We ran PET-MAD-S 1.6+D3(BJ) (machine-learned potential) on 3R-tungsten disulfide (R3m) and found that its cell volume V (hexagonal axes) is 160.7 Å³ and its number of formula units Z is 3.

When Fe12Co3Ni (Pm-3m) is calculated with SOGGA, the unit cell volume is 175.0 Å³, the number of atoms in the cell is 16 and the volume per atom is 10.94 Å³.

We ran PBEsol+U on BaNiO3 (P63mc) and found that its unit cell volume (Z = 2) is 129.6 Å³.

We ran PBE on tetragonal PtNi3Al4 (P4/mmm) and found that its unit cell volume is 102.2 Å³ and its number of formula units Z is 1.

We ran r2SCAN on monoclinic potassium pyrovanadate (C2/m) and found that its conventional cell volume (Z = 2) is 489.3 Å³.

We ran PET-MAD-S 1.6 (machine-learned potential) on LiTlZnSe2 (C2/m) and found that its cell volume (20 atoms) is 482.6 Å³.

We ran PET-OMAD-S (machine-learned potential) on tetragonal Ru4RhAl5 (P4/m) and found that its conventional cell volume is 131.3 Å³ and its number of atoms in the cell is 10.

When tetragonal AlRuAs (P4/nmm) is calculated with PBEsol, the volume of the unit cell is 94.40 Å³ and the number of atoms in the cell is 6.

We ran PET-OMat-S (machine-learned potential) on monoclinic Zr4CoNiGe2Si2 (Cm) and found that its unit cell volume (20 atoms) is 330.2 Å³.

When NiAs-type NbS (P63/mmc) is calculated with LDA, the volume of the unit cell (Z = 2) is 59.12 Å³ and the volume per atom is 14.78 Å³.

We ran PET-MAD-S 1.6 (machine-learned potential) on monoclinic In6Se7 (P21/m) and found that its unit cell volume is 683.1 Å³, its number of atoms in the cell is 26 and its volume per atom is 26.27 Å³.

When tetragonal RbLu2OF5 (I-4m2) is calculated with r2SCAN, the unit cell volume is 263.3 Å³ and the number of formula units Z is 2.